Calculations on Ba4CuAuAs2 (space group #123) (superlattice, 1/1 stacking) with HSE yield a volume of 31.6 Å³/atom. With GGA-PBEsol, we obtain for Li2Mg2TlGaO6 (space group #5) (+1.5% (001) biaxial strain) a lowest optical phonon at the zone centre (negative if imaginary) of 123.0 cm⁻¹, a mean electronic relative permittivity of 4.515 and a long-wavelength refractive index (mean over directions) of 2.125. With r²SCAN, we obtain for Y12Cu5Bi (space group #71) an energy of formation of -0.24 eV/atom. Calculations on La3In2Ga (space group #164) with r²SCAN yield an interband ε2 (0.5 eV) of 11, an interband ε2 (0.75 eV) of 33, an interband ε2 (1 eV) of 53, an interband ε2 (1.25 eV) of 46, an interband ε2 (1.5 eV) of 37 and an interband ε2 (2 eV) of 24. With r2SCAN+rVV10 with HSE06 band edges, we obtain for Pnma CaTiO3(001) on Fm-3m CeO2(110) a valence offset (film less substrate) of -0.96 eV and a conduction offset (film less substrate) of -0.51 eV. Calculations on Bi2MnBr8 (space group C2/m) with r2SCAN+U+rVV10 yield an energy above hull of 27 meV/atom, a density of 5.59 g/cm³ and a formation energy with spin-orbit coupling of -0.840 eV/atom. Calculations on Mg2O(CN2) (space group #12) with r2SCAN+rVV10 yield a volume of 10.1 Å³/atom. With r²SCAN, we obtain for HgAsP (space group #160) a powder d of 91.5 pm/V, a largest d with pump and harmonic polarised alike of 137 pm/V and a Miller ratio of 0.049 pm/V.